Y5Si4 (space group Pnma) / r2SCAN meta-GGA / volumetric mass density: 4.40 g/cm³ / decomposition energy ΔE_d (compound minus competing phases): 12 meV/atom / crystal binding energy relative to isolated atoms: 5.20 eV atom⁻¹ / N(E_F): 0.70 per eV per atom; vs experimental value: Y5Si4 (phase not stated): density = 4.51 g/cm³ (X-ray)
ordered Hf1.5Zr0.5SiTe (space group No. 156) / r2SCAN meta-GGA / volumetric mass density: 8.973 g/cm³ / mean nearest-neighbour (NN) spacing: 2.708 angstrom / lattice parameter along the a axis: 3.898 angstrom / c lattice constant: 13.20 angstrom / average of the 6 shortest interatomic distances from the Si site: 2.623 angstrom
Al1 O4 Ta1 (space group No. 12) / r2SCAN meta-GGA / volumetric mass density: 6.41 g/cm³ / decomposition energy ΔE_d (compound minus competing phases): 7 meV/atom / crystal binding energy relative to isolated atoms: 7.02 eV atom⁻¹; vs experimental value: Al1 O4 Ta1 (alumotantite, Pbcn): density = 7.47 g/cm³
Ba2 Li3 N4 Nb1 (space group No. 15) / r2SCAN meta-GGA / volumetric mass density: 4.79 g/cm³ / decomposition energy ΔE_d (compound minus competing phases): 4 meV/atom / crystal binding energy relative to isolated atoms: 4.43 eV atom⁻¹
non-crystalline WAlMg (atomic ratio W:Al:Mg = 76:18:6) / r2SCAN meta-GGA (remark: a learned potential made the glass) / gravimetric density: 14.843 g/cm³ / average coordination number: 12.588 / average bond length d_avg: 2.859 angstrom / ΔE_f: 0.312 eV atom⁻¹
N8 Si5 Zr1 (space group No. 216) / HSE06 hybrid DFT / volumetric mass density: 4.482 g/cm³ / mean nearest-neighbour (NN) spacing: 1.851 angstrom / lattice parameter along the a axis: 7.986 angstrom / avg. distance from Si to its 4 NNs: 1.867 angstrom / avg. distance from Zr to its 4 NNs: 1.970 angstrom
Al1 Fe2 Ir1 O6 (space group No. 58) / r2SCAN meta-GGA / volumetric mass density: 6.80 g/cm³ / decomposition energy ΔE_d (compound minus competing phases): 179 meV/atom / crystal binding energy relative to isolated atoms: 5.41 eV atom⁻¹
Si–B–P–Li–O glass (20.1 at.% Si, 9 at.% B, 3.6 at.% P, 3.2 at.% Li and 64.2 at.% O) / r2SCAN+rVV10 (remark: a learned potential made the glass; the cells have voids) / specific mass: 2.20 g/cm³
O8 Pb5 Sr3 (space group No. 107) / r2SCAN meta-GGA / volumetric mass density: 7.854 g/cm³ / mean nearest-neighbour (NN) spacing: 2.325 angstrom / lattice parameter along the a axis: 8.439 angstrom / c lattice constant: 8.471 angstrom / average of the 4 shortest interatomic distances from the Sr site: 2.458 angstrom
Cu2 Ga4 Sr3 (space group No. 12) / r2SCAN meta-GGA / volumetric mass density: 5.04 g/cm³
Te1 W3 (space group No. 223) / r2SCAN meta-GGA / volumetric mass density: 16.67 g/cm³ / mean nearest-neighbour (NN) spacing: 2.642 angstrom / lattice parameter along the a axis: 5.133 angstrom / average of the 14 shortest interatomic distances from the W site: 2.983 angstrom
Hf–Lu–Zr–O glass (12.4 at.% Hf, 12 at.% Lu, 11 at.% Zr and 64.7 at.% O) / r2SCAN+rVV10 (remark: a learned potential made the glass) / specific mass: 8.16 g/cm³
Zr–Si–La–O glass (20 at.% Zr, 10.5 at.% Si, 3.4 at.% La and 66.1 at.% O) / r2SCAN+rVV10 (remark: a learned potential made the glass) / gravimetric density: 4.664 g/cm³ / Young modulus: 107.618 GPa / cation coordination number (mean): 5.759 / average bond length d_avg: 2.076 angstrom / ΔE_f: -3.444 eV atom⁻¹
Sb2 Te7 (space group No. 12), spin polarisation off / rev-vdW-DF2 / volumetric mass density: 6.57 g/cm³ / N(E_F): 0.422 per eV per atom
Mn10 Sb3 Si3 (space group No. 189) / r2SCAN meta-GGA / volumetric mass density: 6.92 g/cm³ / decomposition energy ΔE_d (compound minus competing phases): 231 meV/atom / crystal binding energy relative to isolated atoms: 3.43 eV atom⁻¹ / N(E_F): 0.44 per eV per atom
La2Si2O7 glass / r2SCAN+rVV10 (remark: a learned potential made the glass) / mass per unit volume: 4.70 g/cm³